Compound, Symmetry, System, Functional, Remark, Result, experiment
triclinic Ga4Al3As7, P1, "Sn dopant on an Al site (Sn_{Al}) (site 2 of 2), substitution level 1/6", HSE06 hybrid DFT, -, calculated max. energy gap near EF 1.425 eV; calculated energy of the lowest unoccupied state relative to the highest occupied state 0.000 eV, -
rhombohedral Sc2VAlO6, R3, "N dopant on an O site (N_{O}) (site 2 of 2), with 16.7% nitrogen", DFT-LDA, doubtful, calculated max. energy gap near EF 2.395 eV, -
hexagonal La4NS3Cl3, P6_3mc, "As dopant on a N site (As_{N}), substitution level 1/4", HSE06 hybrid DFT, -, calculated max. energy gap near EF 3.037 eV; calculated energy of the lowest unoccupied state relative to the highest occupied state 3.037 eV, -
palmierite-type Ba3Nb2O8, -, -, GAM, -, calculated max. energy gap near EF 4.596 eV; calculated energy of the lowest unoccupied state relative to the highest occupied state 4.596 eV, -
tetragonal iron orthovanadate, I-4m2, "W dopant on a vanadium site (W_{V}), substitution level 1/4", HSE06 hybrid DFT, "doubtful: the run may have ended in a false, metastable or unconverged electronic or spin state", calculated max. energy gap near EF 3.296 eV; calculated energy of the lowest unoccupied state relative to the highest occupied state 0.000 eV; net spin magnetic moment per cell 0.000 Bohr magnetons, "undoped FeVO4 (phase I, P-1): band gap = 2.1 eV"
monoclinic Na2MgZrSe4, P2/m, "neutral missing Zr atom (v_{Zr}), 32-atom supercell", HSE06 hybrid DFT, "doubtful: a hybrid seldom loses a moment, so this one has probably kept a false state from its start", calculated max. energy gap near EF 1.747 eV; calculated energy of the lowest unoccupied state relative to the highest occupied state 0.000 eV; net spin magnetic moment per cell 0.002 Bohr magnetons; maximum spin magnetic moment on a single atom 0.002 Bohr magnetons, -
SrAl2As2, R-3m, -, PBEsol0, -, calculated max. energy gap near EF 1.137 eV; calculated energy of the lowest unoccupied state relative to the highest occupied state 1.137 eV, -
tetragonal AgInGeS4, I-4, "Se dopant on a S site (Se_{S}), substitution level 1/20", B1WC, -, calculated max. energy gap near EF 2.581 eV; calculated energy of the lowest unoccupied state relative to the highest occupied state 2.581 eV, -